DFT results

At the DFT-r2SCAN level, intermetallic VCoRh₂ (#123) shows a maximum ρλ over the transport axes of 12.7 ×10⁻¹⁶ Ω m² and a spin polarisation of the current of -42 %.
According to DFT-r2SCAN, scandium ruthenium germanide (Sc₂RuGe) (#123) has a maximum ρλ over the transport axes of 22.3 ×10⁻¹⁶ Ω m².
At the DFT-r2SCAN level, La2Cu2Au (C2/m) shows a maximum ρλ over the transport axes of 24.7 ×10⁻¹⁶ Ω m².
At the DFT-r2SCAN level, palladium rhodium telluride (PdRhTe) (#11) shows a maximum ρλ over the transport axes of 23.1 ×10⁻¹⁶ Ω m².